Q: What does r2SCAN give for a (001)-oriented orthorhombic Sc6Ru5Si surface (space group Cmmm, #65) (terminated by half a plane of Ru2Si over 3 Sc)?
A: The outer atoms move out from slab middle (Si) is 0.74 Å.

Task: estimate the r2SCAN+rVV10 result for a (10-10)-oriented trigonal Ca9Bi3N2 surface (space group P-3m1, #164) (terminated by half a plane of CaBi over 2 Ca).
Answer: outer atoms move out from slab middle (Ca) -0.27 Å and outer atoms move out from slab middle (Bi) -0.20 Å

Task: estimate the r2SCAN result for a (010)-oriented orthorhombic Al2SnS4 surface (space group Cccm, #66) (terminated by half a plane of Sn over S).
Answer: outer atoms move out from slab middle (Sn) -0.57 Å

Q: What does r2SCAN+rVV10 give for a (10-11)-oriented alpha-Mg3Bi2 surface (space group P-3m1, #164) (terminated by Mg over Bi)?
A: The outer atoms move out from slab middle (Mg) is -0.26 Å.

Q: What does r2SCAN give for a (010)-oriented triclinic K3NS2O6·H2O surface (space group P-1, #2) (terminated by OH over O)?
A: The outer atoms move out from slab middle (H) is 0.04 Å and the outer atoms move out from slab middle (O) is -0.07 Å.

Q: What does r2SCAN give for a (021)-oriented orthorhombic ZrPd surface (space group Cmcm, #63) (terminated by Pd over Zr)?
A: The outer atoms move out from slab middle (Pd) is -0.11 Å.

Q: What does r2SCAN give for a (001)-oriented monoclinic LaCuS2 surface (space group P21/c, #14) (terminated by half a plane of S over Cu)?
A: The outer atoms move out from slab middle (S) is -0.08 Å.

Task: estimate the r2SCAN result for the (101) surface of RhPtIn4 (space group P4/mmm) (ending in 2 In over RhPt).
Answer: outer atoms move out from slab middle (In) -0.09 Å